Computed values

Crystal; Space group; Method; Remark; Result
SrSnHgO2Cl2; Cm; MACE-MPA-0 (machine-learned potential); -; conventional cell volume (14 atoms) 313.9 Å³
K6Au4BrCl; I4/mmm; PET-OMat-S (machine-learned potential); -; "conventional cell volume 767.2 Å³; number of atoms in the cell 24"
Ca2NiAuN; P4/mmm; HSE06; -; "conventional cell volume 90.69 Å³; number of atoms in the cell 5"
NaLaZr2O6; Amm2; PBEsol; -; conventional cell volume (Z = 2) 277.6 Å³
V2NbFe; Fm-3m; PBEsol; -; conventional cell volume (Z = 4) 209.3 Å³
CuGa3As2Se2; P-4m2; r2SCAN; -; "conventional cell volume (Z = 1) 178.4 Å³; volume per atom 22.30 Å³"
Li2TiCl6; R-3; r2SCAN+D3(BJ); -; conventional cell volume (hexagonal axes, 27 atoms) 563.8 Å³
RhPt; P4/mmm; PBEsol; -; "conventional cell volume 28.49 Å³; number of atoms in the cell 2"
TaNi2; I4/mmm; EAM (force field); doubtful: it relaxed to a cell whose proportions differ from the given one's by over 8%; "conventional cell volume 76.39 Å³; number of formula units Z 2"
Ga6TeS2Se3; P321; PBE+D3(BJ); -; conventional cell volume (Z = 2) 590.8 Å³
Bi2Cu3S5; R-3m; r2SCAN; -; conventional cell volume (hexagonal axes, Z = 6) 1277 Å³
Mo2CuRh; P4/mmm; optB88-vdW; -; "conventional cell volume 57.24 Å³; number of formula units Z 1"
wurtzite InAs; P63mc; PET-OMat-S (machine-learned potential); -; "conventional cell volume (4 atoms) 118.8 Å³; volume per atom 29.69 Å³"
Ba2Ca2Hg4BiSb3; Cm; PBEsol; -; "conventional cell volume 713.3 Å³; number of atoms in the cell 24; volume per atom 29.72 Å³"
Mg3Ag8; C2/m; r2SCAN; -; "conventional cell volume 384.8 Å³; number of formula units Z 2"
CaSc2Au3; P4/mmm; LDA; -; "conventional cell volume 117.2 Å³; number of atoms in the cell 6"